Calculated properties

Formula & Space group & Case & Functional & Sommerfeld coefficient γ [mJ/(mol K²)] \\
\hline
Co$_{2}$Ag$_{3}$Al$_{3}$ intermetallic & P4/mmm, #123 & at 5 GPa & PBEsol+DMFT & 18.144 \\
vanadium germanide VGe$_{2}$ & Fddd, #70 & - & PBEsol+DMFT & 7.170 \\
CoPtPd$_{2}$ intermetallic & I$\bar{4}$m2, #119 & on the lattice of CoPtNi2 & PBEsol+DMFT & 52.92 \\
Mn5Sn6 & Immm & on the lattice of Mn5Ga6 & PBEsol+DMFT & 90.93 \\
Mn$_{3}$FePt$_{2}$Al$_{6}$ intermetallic & I4mm, #107 & - & PBEsol+DMFT & 97.20 \\
NbSi$_{4}$C$_{5}$ & P3m1, #156 & - & PBEsol+DMFT & 9.61 \\
MgNbFe$_{2}$ intermetallic & Fm$\bar{3}$m, #225 & - & PBEsol+DMFT & 20.964 \\
Fe$_{3}$InSn$_{2}$ intermetallic & P6/mmm, #191 & at 8 GPa & PBEsol+DMFT & 178.14 \\
copper silver oxide Cu$_{3}$AgO$_{4}$ & Fmmm, #69 & - & PBEsol+DMFT & 82.24 \\
Ir$_{2}$CoAl$_{3}$ intermetallic & P4/mmm, #123 & - & PBEsol+DMFT & 6.294 \\
titanium aluminum hydride TiAlH$_{6}$ & R$\bar{3}$, #148 & on the lattice of CrAlH6 & PBEsol+DMFT & 24.872 \\
titanium carbide Ti$_{2}$C & P4$_{2}$/mnm, #136 & - & PBEsol+DMFT & 5.481 \\